Simulation summary

| crystal | symmetry | functional | remark | best power factor with holes, as a mean over directions, by a model fitted to full matrix elements [μW/(cm K²)] |
|---|---|---|---|---|
| 2H-carborundum | P63mc | a model fitted to full electron-phonon transport (PBEsol, on bands fitted to HSE06's, with spin-orbit coupling) | - | 41 |
| monoclinic lithium cadmium indium selenide LiCd2InSe4 | Cm | a model fitted to full electron-phonon transport (PBEsol, on bands fitted to HSE06's, with spin-orbit coupling) | not converged | 5.9 |